DFT results

r2SCAN meta-GGA gives Na4Ga4As3P [P1] a unit cell volume of 272.3 Å³ and a number of formula units Z of 1.
MACE-MPA-0 (machine-learned potential) predicts that BaSrGe2O6 [P4/mmm] has a unit cell volume of 120.1 Å³ and a number of atoms in the cell of 10.
r2SCAN meta-GGA predicts that Ge4C [C2/m] has a unit cell volume (20 atoms) of 360.1 Å³.
r2SCAN meta-GGA gives TaOF3 (tantalum oxytrifluoride) [Immm] a unit cell volume of 130.3 Å³ and a number of formula units Z of 2.
PBE0 gives Rb2BaO2 [Pbcn] a unit cell volume of 518.6 Å³ and a number of atoms in the cell of 20.
r2SCAN meta-GGA gives xenotime yttrium phosphate a unit cell volume of 287.3 Å³ and a number of atoms in the cell of 24.
rVV10 gives Ga2Al2Te5Se [Cm] a unit cell volume of 584.3 Å³ and a number of formula units Z of 2.
OFR2 gives Zn2SnSe4 [P-42m] a unit cell volume (Z = 1) of 174.3 Å³ and a volume per atom of 24.90 Å³.
HSE06 hybrid DFT gives Sn2Si2Ge [R3m] a unit cell volume (hexagonal axes) of 786.6 Å³ and a number of atoms in the cell of 30.
HSE06 hybrid DFT gives ZrTiFe2 [P4/mmm] a unit cell volume of 56.75 Å³, a number of atoms in the cell of 4 and a volume per atom of 14.19 Å³.
DFT-LDA predicts that La3Co2NiSn3 [P-62m] has a unit cell volume of 183.9 Å³, a number of atoms in the cell of 9 and a volume per atom of 20.44 Å³.
r2SCAN meta-GGA gives Sr4SbBiO [I4mm] a unit cell volume (Z = 2) of 439.2 Å³.
rVV10 predicts that C6N6Te3 [P21/m] has a unit cell volume of 495.2 Å³ and a number of formula units Z of 2.
r2SCAN meta-GGA gives RbAuCl4 [C2/c] a unit cell volume (24 atoms) of 715.9 Å³ and a volume per atom of 29.83 Å³.
DFT (PBEsol) predicts that wurtzite gallium antimonide has a unit cell volume (Z = 2) of 114.0 Å³.
B3LYP gives InCl3 (indium(III) chloride) [C2/m] (remark: it relaxed far from the starting structure) a unit cell volume of 741.3 Å³ and a number of formula units Z of 4.